* TlHCl2 (P21/m): DFT-LDA conduction-band effective mass 0.51 m0
* Sr₄Mg₃Ag (P4/mmm): r²SCAN width of the hyperbolic region 0.00 eV, mean interband ε″ (800–2500 nm) 16
* MgPt₉Ga₂ (P4/mmm): r²SCAN average Bader charge of Mg 1.66 e, average Bader charge of Pt -0.40 e, average Bader charge of Ga 0.99 e
* Cs3SrPu2Br9 (P-3m1): r2SCAN+rVV10 unsigned on-site spin magnetic moment (Pu, w/ SOC) 5.29 μ_B, net spin magnetisation including spin-orbit coupling 11.67 μB per formula unit